Calculated properties

Formula & Space group & Case & Functional & Remark & Result \\
\hline
ZrCu2Ge & P63/mmc & - & DFT-PBEsol & - & lowest optical phonon at the zone centre (negative if imaginary) 98.05 cm⁻¹; resistivity from phonons at 300 K (in the basal plane) 32.37 μΩ cm; resistivity from phonons at 300 K (along c) 45.87 μΩ cm; electron-phonon coupling constant λ 0.152; electrons' mean free path at 300 K 14.86 nm \\
Y3Cu3Sb4 & I-43d & interstitial H, in the growth that favours it most & r²SCAN with HSE06 band edges & - & formation energy with Fermi level at valence band top (charge +1) 1.14 eV; formation energy with Fermi level at valence band top (charge 0) 1.76 eV; formation energy with Fermi level at valence band top (charge -1) 2.48 eV \\
Pt$_{2}$Ca$_{2}$Ge & C2/c & (11-1) face, CaGe-terminated, with Pt beneath & DFT-r2SCAN & - & work function 3.06 eV \\
CoPt3 & Pm-3m & +3.6% shear strain between [110] and [001] & DFT-HSE06 & - & lowest optical phonon at the zone centre (negative if imaginary) 109.6 cm⁻¹ \\
Ir$_{5}$MoV$_{4}$ & P4/mmm & - & DFT-r2SCAN & - & interband ε2 (3 eV) 28; interband ε2 (5 eV) 12 \\
Ga$_{2}$CuAsTe$_{2}$ & I-4m2 & self-localized electron & r²SCAN+rVV10 & no self-trapped carrier was found & trapping energy 0.00 eV \\
PuAgTlBr$_{6}$ & P-31c & - & r²SCAN+rVV10 & - & site moments (Pu) 4.07 μB; site moments (Br) -0.04 μB \\
Ca$_{2}$Ge$_{2}$As$_{3}$P & C2 & - & r²SCANh & - & net magnetic moment 0.00 μB/atom \\
Lu8Bi7TaO32 & C2 & - & DFT-HSE06 & - & density 9.87 g/cm³; energy above competing phases 23 meV/atom \\
LaTe$_{2}$O$_{5}$Br & I4/mmm & - & r²SCAN+rVV10 & - & quadrupole coupling size (Br) 48.1 MHz; highest NQR line (Br) 24.8 MHz \\
Pt$_{8}$Sc$_{2}$P & P4/mmm & at 4.5 GPa & DFT-PBEsol & - & volume 15.1 Å³/atom \\
Sn$_{2}$HfBa$_{3}$O$_{9}$ & P-3m1 & positive charge carriers (holes) & r²SCAN with spin–orbit coupling & - & highest power factor over relaxation time (300 K) 33 ×10¹⁰ W/(m K² s); highest power factor over relaxation time (600 K) 52 ×10¹⁰ W/(m K² s); highest power factor over relaxation time (900 K) 60 ×10¹⁰ W/(m K² s) \\
RbHS & Cmc2$_{1}$ & at 3 GPa & BEEF-vdW & - & enthalpy relative to the Cmcm structure 13.60 meV/atom \\
ZrLi$_{2}$K$_{2}$Se$_{4}$ & C2/m & - & DFT-r2SCAN & - & mean Bader charge (K) 0.81 e; mean Bader charge (Li) 0.87 e; mean Bader charge (Zr) 2.09 e; mean Bader charge (Se) -1.36 e \\
Ni2TiO4 & Fd-3m & - & r²SCAN+U, quasi-harmonic to first order & - & mean linear thermal expansion at 300 K by r2SCAN+U 6.3 10⁻⁶/K; mean linear thermal expansion from 300 to 1000 K by r2SCAN+U 7.8 10⁻⁶/K; mean Grüneisen parameter at 300 K by r2SCAN+U 1.20; thermal pressure coefficient at 300 K by r2SCAN+U 3.63 MPa/K \\
wurtzite ZnSe & P6$_{3}$mc & positive charge carriers (holes) & HSE06 with spin–orbit coupling & - & Seebeck coefficient at 600 K (doping 1e+18 per cm³) 589 μV/K; Seebeck coefficient at 600 K (doping 1e+19 per cm³) 393 μV/K; Seebeck coefficient at 600 K (doping 1e+20 per cm³) 208 μV/K; Seebeck coefficient at 600 K (doping 1e+21 per cm³) 76 μV/K \\